- hexagonal ScMn3Rh3P4 (P-6m2): OFR2 (remark: other calculations of this phase find no net moment) net moment 3.27 μB/formula unit
- monoclinic NH4MnCl3 (P21/c): r2SCAN+U+rVV10 magnetic moment 0.00 μB/formula unit
- Zr2Si2SbTe (P21/m): r2SCAN magnetic moment per formula unit 0.00 μB
- trigonal SnVS3Se (P3m1): PBE+D3(BJ) total spin moment 0.27 μB per formula unit
- tetragonal K2HgO2 (I4/mmm): r2SCAN+rVV10 total magnetic moment 0.00 μB/formula unit
- triclinic Fe5Cl14 (P-1): r2SCAN+rVV10 magnetic moment 0.00 μB/formula unit
- trigonal Zr2NbBeB5 (P3m1): r2SCAN net moment 0.00 μB/formula unit
- orthorhombic FeCrF7 (Imma): r2SCAN+U total magnetic moment per formula unit 0.00 μB